DFT results

Ga₂Al₂As₃Sb (Amm2)
functional: OFR2
cell volume (16 atoms): 385.3 Å³

Bi₂Ni₂Ra (I4/mmm)
functional: PBEsol
cell volume: 249.1 Å³
number of atoms in the cell: 10

AuScBaTe₃ (Cmcm)
functional: PET-MAD-S 1.6 (machine-learned potential)
cell volume (24 atoms): 732.9 Å³

HfPbO₃ (P4mm)
functional: LDA
cell volume (Z = 1): 68.82 Å³

PtFeCo6 (Fm-3m)
functional: EAM (force field)
cell volume (32 atoms): 364.6 Å³

Al₂Ag₂Se₃S (C2)
functional: HSE06
cell volume: 381.2 Å³
number of atoms in the cell: 16

Sn₃O₅ (P2₁/c)
functional: r2SCAN+rVV10
cell volume: 878.7 Å³
number of formula units Z: 8

Ge₃SeS₅ (R3)
functional: rVV10
cell volume (hexagonal axes): 566.2 Å³
number of atoms in the cell: 27

Au3InSnBi (R3)
functional: HISS+SOC
cell volume (hexagonal axes, Z = 3): 418.3 Å³

Co3NiPt4Se16 (P1)
functional: r2SCAN+rVV10
cell volume: 459.7 Å³
number of atoms in the cell: 24

Zn₄NiY (Pmma)
functional: r2SCAN
cell volume: 194.0 Å³
number of atoms in the cell: 12
volume per atom: 16.17 Å³

Ga₂Mo₃B₂ (Immm)
functional: SevenNet-0 (machine-learned potential)
cell volume: 173.5 Å³
number of formula units Z: 2